First-principles data

- Tl2PbVCl6 in P-1, No. 2: DFT-HSE06 computed least direct gap 3.17 eV, computed band gap with spin-orbit coupling 2.67 eV
- Ba2Sn3O8 in C2/m, No. 12, Ba-on-Sn antisite, 4h site at (0, 0.26, 0.5): DFT-HSE06 transition level above valence band (0/-2) 1.65 eV, transition level below conduction band (0/-2) 2.22 eV